DFT results

GGA-PBE predicts that rock-salt hafnium(III) nitride in Fm-3m has a unit cell volume of 93.23 Å³ and a number of formula units Z of 4.